With r2SCAN, we obtain for CuCoTi (No. 63) a frequency of the lowest Γ-point optical mode (negative values denote imaginary frequencies) of 89.19 cm^-1.

Calculations on holes in anti-K2NiF4-type K₄OBr₂ with HSE06 + spin-orbit coupling yield a (S²σ/τ)_max at T = 300 K of 26 ×10¹⁰ W/(m K² s), a (S²σ/τ)_max at T = 600 K of 46 ×10¹⁰ W/(m K² s) and a (S²σ/τ)_max at T = 900 K of 56 ×10¹⁰ W/(m K² s).

With MACE-MPA-0 (machine-learned potential), we obtain for Ti₂Ba₃Se₆ (No. 139) (lattice parameters set to Ba₃Ti₂S₆ values) a frequency of the lowest Γ-point optical mode (negative values denote imaginary frequencies) of 35.99 cm^-1.

With r2SCAN, we obtain for GaPtCa (No. 189) a C11 of 113 GPa, a C12 of 63.4 GPa, a C13 of 85.9 GPa, a C33 of 111 GPa and a C44 of 45.0 GPa.

With r2SCAN, we obtain for WC-type chromium monocarbide a L* value of 81, an a* of 0.00, a colour coordinate b* of 1 and a chroma in the CIE L*a*b* colour space of 1.

Calculations on CuGd₃O₆ (No. 2) with r2SCAN yield a frequency of the lowest Γ-point optical mode (negative values denote imaginary frequencies) of 73.04 cm^-1.

Calculations on MnZnTe₂ (No. 160) (temperature: 300 K) with r2SCAN+rVV10 yield a phonon frequency at which cumulative κ_lat reaches 50% of the total of 29 cm^-1 and a phonon frequency at which cumulative κ_lat reaches 90% of the total of 66 cm^-1.

Calculations on Cr₂Mo (No. 227) with r2SCAN yield a Vzz at the Mo nucleus of 0.00 ×10²¹ V/m², a Vzz at the Cr nucleus of -1.90 ×10²¹ V/m², a ηQ(Cr) of 0.00, a modulus of the chromium nuclear quadrupole coupling e²Qq/h of 6.88 MHz and a highest nuclear quadrupole resonance frequency of chromium of 3.44 MHz.

Calculations on a (001) slab of Bi₂Ba₃O₇ (No. 139) (O termination above Ba) with r2SCAN yield a mean of the two principal surface stresses (tension positive) of 1.0 N/m.

With r2SCAN+rVV10, we obtain for Pnma Sb₂S₃(100) covered by Pnma Sb₂Se₃(100) a separation work of 0.427 J/m2, a d_min (film–substrate) of 3.38 Å and a potential step due to the interface dipole of -0.0783 eV.

Calculations on a (101̄0) slab of Au₅Sc (No. 189) (film thickness 8.6 Å) with HSE06 (remark: doubtful: it includes the strain energy of another functional's geometry) yield a surface energy per unit area of 0.99 J/m2.

With r2SCAN+U, we obtain for Ga₂FeTeO₈ (No. 65) a largest sphere-integrated spin magnetic moment of 3.55 μB.

With r2SCAN+rVV10, we obtain for Nb₂Cs₃OCl₁₀ (No. 139) a Vzz at the Nb nucleus of -12.9 ×10²¹ V/m², a ηQ(Nb) of 0.87, a modulus of the niobium nuclear quadrupole coupling e²Qq/h of 99.6 MHz, a highest nuclear quadrupole resonance frequency of niobium of 15.5 MHz, a Vzz at the O nucleus of 0.30 ×10²¹ V/m² and a ηQ(O) of 0.38.

With r2SCAN+rVV10, we obtain for AuKSe (No. 63) a C44 of 16.5 GPa, a C55 of 5.5 GPa and a C66 of 3.2 GPa.

With r2SCAN with HSE06 band edges, we obtain for interstitial Ni in monoclinic ZrO2 (P21/c) (remark: further charges may be stable) a (+2/+3) charge transition level above the VBM of 0.79 eV, a (+2/+3) charge transition level below the CBM of 4.42 eV, a (+1/+2) charge transition level above the VBM of 2.80 eV, a (+1/+2) charge transition level below the CBM of 2.41 eV, a (0/+1) charge transition level above the VBM of 3.83 eV and a (0/+1) charge transition level below the CBM of 1.38 eV.

Calculations on vanadyl arsenate (No. 14) (temperature: 300 K) with r2SCAN+rVV10 yield a median group velocity vg of the heat carriers in the direction of maximum thermal conductivity of 2.6 km s⁻¹ and a κ-weighted median phonon lifetime for transport along the most conductive direction of 8.8 ps.

With r2SCAN, we obtain for Al₂In₂RhSr (No. 51) a reflectance (λ = 450 nm) of 61 %, a reflectance (λ = 550 nm) of 60 %, a reflectance (λ = 633 nm) of 56 % and a reflectance (λ = 650 nm) of 56 %.

With HSE06, we obtain for antisite B on the S sublattice in sodium metathioborate (No. 167) (18e site (0.88, 0, 0.25)) a (+1/+2) charge transition level above the VBM of 0.50 eV, a (+1/+2) charge transition level below the CBM of 3.00 eV, a (0/+1) charge transition level above the VBM of 0.91 eV, a (0/+1) charge transition level below the CBM of 2.59 eV, a (-1/0) charge transition level above the VBM of 1.81 eV and a (-1/0) charge transition level below the CBM of 1.68 eV.

Calculations on Al₆Zn₈Cu₃Sc₂ (No. 166) with PBEsol yield a bulk modulus B0 of 105 GPa.

With G0W0+BSE, we obtain for ZrCdK₂O₄ (No. 82) an Eb^exc of the direct-exciton ground state of 0.827 eV, an energy of the lowest optically active exciton of 4.476 eV and an index of refraction n at a wavelength of 589 nm accounting for electron-hole attraction of 1.833.

Calculations on Hg4ZnSTe4 (Cm) with Stillinger-Weber (force field) yield a bulk modulus B0 of 48 GPa.

Calculations on the O vacancy in cuspidine-type Ga₂Pr₄O₉ (lattice site 4e (0.42, 0.0, 0.11), growth environment where the defect forms most readily) with r2SCAN with HSE06 band edges (remark: further charges may be stable) yield a formation energy E_f of the defect with charge +2 for a Fermi level at the top of the valence band of -4.83 eV, a formation energy E_f of the defect with charge +1 for a Fermi level at the top of the valence band of -1.37 eV and a formation energy E_f of the defect with charge 0 for a Fermi level at the top of the valence band of 3.06 eV.

With r2SCAN, we obtain for Au₈TaZr (No. 65) a frequency of the lowest Γ-point optical mode (negative values denote imaginary frequencies) of 52.91 cm^-1.

Calculations on Zn₂PtNi (No. 139) with r2SCAN yield a ρλ along the worst axis of 13.3 ×10⁻¹⁶ Ω m².